Computed values

formula & symmetry & theory & remark & total spin moment [μB/formula unit] \\
\hline
Zn$_{4}$La$_{3}$CaTe$_{2}$ & R$\bar{3}$m, rhombohedral & r2SCAN meta-GGA & - & 1.07 \\
CuAc$_{3}$Cl$_{3}$ & Pm$\bar{3}$m, cubic & r2SCAN+rVV10 & - & 0.00 \\
monoclinic K4 O3 Zn1 & Cc, No. 9 & r2SCAN meta-GGA & - & 0.00 \\
ZnMnS$_{2}$ & P$\bar{6}$m2, hexagonal & DFT (PBEsol) & another spin order may be lower & 4.93 \\
PtSc$_{4}$Te & Pnma, orthorhombic & r2SCAN meta-GGA & - & 0.00 \\
Sr$_{6}$YGaB$_{6}$O$_{18}$ & R$\bar{3}$, rhombohedral & r2SCAN meta-GGA & - & 0.00 \\
Al$_{2}$MgTe$_{3}$Se & Aem2, orthorhombic & r2SCAN+rVV10 & - & 0.00 \\
MgNa$_{6}$Si$_{8}$ & Pa$\bar{3}$, cubic & r2SCAN meta-GGA & - & 0.00 \\
CoMo$_{5}$Nb$_{2}$ & Pmmm, orthorhombic & HSE06 hybrid DFT & another spin order may be lower & 1.88 \\
Ag$_{2}$AuCo & Pmm2, orthorhombic & LAK & another spin order may be lower & 1.87 \\
Pd$_{2}$Nb$_{2}$Li & I4/mmm, tetragonal & r2SCAN meta-GGA & - & 0.00 \\
Mo$_{2}$Nb$_{2}$Sr$_{3}$BaO$_{12}$ & P4/n, tetragonal & r2SCAN meta-GGA & - & 0.00 \\